Simulation summary

Compound; Space group; Method; Result
Mg2MnAsO6; P1; r2SCAN+U; "rms displacement at 298 K (As, a) 0.052 Å; rms displacement at 298 K (As, b) 0.051 Å; rms displacement at 298 K (As, c) 0.054 Å; rms displacement at 298 K (O, a) 0.066 Å; rms displacement at 298 K (O, b) 0.066 Å; rms displacement at 298 K (O, c) 0.069 Å"
Fe2F5·2H2O; C2/c, #15; r2SCAN+U; "rms displacement at 298 K (H, a) 0.220 Å; rms displacement at 298 K (H, b) 0.179 Å; rms displacement at 298 K (H, c) 0.169 Å; rms displacement at 298 K (F, a) 0.123 Å; rms displacement at 298 K (F, b) 0.135 Å; rms displacement at 298 K (F, c) 0.113 Å"